With GFN1-xTB (tight binding), we obtain for AlAs [P42/mnm] a unit cell volume of 183.6 Å³ and a number of formula units Z of 4.
With PBEsol, we obtain for Ta2Mo2C3 [C2/m] a unit cell volume of 164.1 Å³, a number of formula units Z of 2 and a volume per atom of 11.72 Å³.
Calculations on Ba2SrCa3As6 [R32] with BEEF-vdW yield a unit cell volume (hexagonal axes) of 1134 Å³ and a number of atoms in the cell of 36.
Calculations on Sc3AlO6 [R3] with PBEsol yield a unit cell volume (hexagonal axes) of 322.0 Å³ and a number of atoms in the cell of 30.